At the r²SCAN+rVV10 level, Hf2ZrGe3Sb2Te (P4/nmm) shows a net magnetization of 0.00 μB per atom.
According to HSE06, LiMgNiBi (F-43m) has a net magnetization of 0.00 μB per atom.
At the PBEsol+SOC level, YRhCoP2 (I-4m2) (fixed CaRhCoP2 cell) shows a net magnetization of 0.20 μB per atom.
At the r²SCAN+U level, BaCuO2 (P6_3/mmc) shows a net magnetization of 0.00 μB per atom.
According to r2SCAN, MgCo6AsP3 (Amm2) has a net magnetization of 0.21 μB per atom.
At the r²SCAN+U level, MnPdAsO6 (C2/c) shows a net magnetization of 0.44 μB per atom.
At the r²SCAN+rVV10 level, TlSe2Cl6 (C2/c) shows a net magnetization of 0.11 μB per atom.
At the HSEsol level, Mg8Hg8Cd16Se31S (Cm) shows a net magnetization of 0.00 μB per atom.
At the r2SCAN level, Sc3HfFe2Co2Sn4 (Pm) (remark: the magnetic order is undecided) shows a net magnetization of 0.00 μB per atom.
According to r2SCAN, Tl2PtNp3O12 (R-3m) has a net magnetization of 0.06 μB per atom.
According to r2SCAN, Ca3WInAs5 (P6_3mc) has a net magnetization of 0.00 μB per atom.
At the r²SCAN+rVV10 level, Be3PoTe2 (P3m1) shows a net magnetization of 0.00 μB per atom.
At the r2SCAN level, Fe5AlSi4 (P4/mmm) shows a net magnetization of 0.00 μB per atom.
According to r2SCAN, Co2Pt (Cmcm) has a net magnetization of 1.40 μB per atom.
According to HSE06+D3, cubic AlN (F-43m) has a net magnetization of 0.00 μB per atom.
According to r2SCAN, LaIrO5 (P-1) (remark: the magnetic order is undecided) has a net magnetization of 0.00 μB per atom.